DFT results

PET-OMat-S (machine-learned potential) run on orthorhombic TaWMo2P4 (Fmm2) finished: unit cell volume (Z = 4) = 476.4 Å³
DFT (PBEsol) run on monoclinic Pb6S3SeTe2 (C2/m) finished: volume of the conventional unit cell (24 atoms) = 685.4 Å³
rev-vdW-DF2 run on Zr2CO (P4/mmm) finished: volume of the conventional unit cell (Z = 1) = 49.69 Å³
PET-MAD-S 1.6 (machine-learned potential) run on hexagonal SrNiSe3 (P63mc) finished: unit cell volume = 230.7 Å³, number of formula units Z = 2
DFT (r2SCAN) run on WHfTiO6 (P312) finished: volume of the unit cell = 100.4 Å³, number of atoms in the cell = 9, volume per atom = 11.15 Å³
revPBE+D3 run on monoclinic Bi2Mo3O12 (P21/c) (remark: D3 may have made this false; it relaxed far from the starting structure) finished: conventional cell volume = 985.3 Å³, number of atoms in the cell = 68
hybrid DFT (HSE06) run on chalcopyrite LiInTe2 finished: conventional cell volume = 530.2 Å³, number of formula units Z = 4
r2SCAN+rVV10 run on cubic Lu4PtTe4 (P-43m) finished: unit cell volume = 242.9 Å³, number of atoms in the cell = 9, volume per atom = 26.99 Å³
r2SCAN+D3(BJ) run on monoclinic H2V2O5 (C2/m) finished: unit cell volume = 163.2 Å³, number of formula units Z = 2
DFT (r2SCAN) run on hexagonal Hf4ZnGaN2 (P-6m2) finished: conventional cell volume = 123.4 Å³, number of atoms in the cell = 8
DFT (PBEsol) run on monoclinic Ag4InSn3Sb4 (Pm) finished: volume of the conventional unit cell = 277.3 Å³, number of atoms in the cell = 12
DFT (r2SCAN) run on orthorhombic Li3CaMgGe4 (Amm2) finished: volume of the conventional unit cell = 352.8 Å³, number of formula units Z = 2
DFT (r2SCAN) run on rhombohedral In5AlN6 (R3) finished: unit-cell volume (hexagonal axes) = 526.1 Å³, number of formula units Z = 3
DFT (r2SCAN) run on tetragonal FeAu12In3 (P4/mmm) finished: cell volume V (Z = 1) = 287.5 Å³
DFT (r2SCAN) run on orthorhombic HfGeO4 (P21212) finished: unit cell volume = 127.7 Å³, number of atoms in the cell = 12, volume per atom = 10.64 Å³
vdW-DF2 run on orthorhombic WCo (Pmma) finished: unit cell volume = 55.90 Å³, number of formula units Z = 2
DFT-LDA run on cubic MnRhPdGa (F-43m) finished: unit cell volume (16 atoms) = 213.4 Å³
SevenNet-l3i5 (machine-learned potential) run on rhombohedral CuScF4 (R-3m) finished: unit cell volume (hexagonal axes, 18 atoms) = 218.7 Å³
DFT (PBE) run on zinc-blende BeSe finished: volume of the conventional unit cell = 138.8 Å³, number of atoms in the cell = 8
DFT (r2SCAN) run on orthorhombic PaMnSi2 (Pnma) finished: unit cell volume (16 atoms) = 270.4 Å³, volume per atom = 16.90 Å³
hybrid DFT (HSE06) run on tetragonal AcZnAsO (P4/nmm) finished: volume of the conventional unit cell = 163.4 Å³, number of atoms in the cell = 8
DFT (r2SCAN) run on monoclinic K6BrF5 (C2/m) finished: volume of the unit cell (24 atoms) = 519.6 Å³
r2SCAN+rVV10 run on hexagonal AuGaTiS4 (P63mc) finished: volume of the unit cell = 280.8 Å³, number of atoms in the cell = 14
DFT (r2SCAN) run on cubic Sc5Ga3O12 (Ia-3d) finished: cell volume V (Z = 8) = 1795 Å³, volume per atom = 11.22 Å³